| Formula | Symmetry | System | Functional | Remark | Result |
|---|---|---|---|---|---|
| Pd7Tl | Fm-3m, cubic | - | GFN1-xTB (tight binding) | without LO-TO splitting | highest zone-center phonon 180 cm⁻¹ |
| NaCdPO4 | Pnma, orthorhombic | absolute temperature 600 K | r²SCAN | - | frequency below which heat is carried in 100 nm grains (50%) 60 cm-1; frequency below which heat is carried in 100 nm grains (90%) 223 cm-1 |
| LaPdSi | P-6m2, hexagonal | -1.2% strain applied along the [1-100] axis | HSE06 | - | lowest optical phonon at the zone centre (negative if imaginary) 98.28 cm⁻¹ |
| CsS3 | P-1 | - | r²SCAN + spin-orbit coupling | - | valence spin splitting 0.00 meV; valence spin splitting coefficient α 0.00 eV Å; conduction spin splitting 0.00 meV; conduction spin splitting coefficient α 0.00 eV Å |
| La6SbAs3Se2 | C2/m, monoclinic | - | r²SCAN+rVV10 | - | plasma frequency 3.39 eV; rms Fermi velocity 6.53 ×10⁵ m/s; resistivity times mean free path 28.6 ×10⁻¹⁶ Ω m²; lowest plasma frequency 3.06 eV; highest plasma frequency 3.54 eV; resistivity times mean free path along best axis 26.4 ×10⁻¹⁶ Ω m² |
| PbZn3TeSSe2 | Cm, monoclinic | - | LDA | - | formation energy -0.50 eV per atom |
| FePdTeO6 | P42nm, tetragonal | - | r²SCAN+U | - | volume 11.2 Å³ per atom |
| CoFeF6 | P-1, triclinic | - | r²SCAN+U | - | nearest neighbours (Co–F) 1.90 Å; nearest neighbours (Fe–F) 1.92 Å |